DFT results

Compound, Space group, Functional, Remark, ω_max(Γ) [cm-1]
cubic CdIrNiZr, No. 216, HSE06, without LO-TO splitting, 192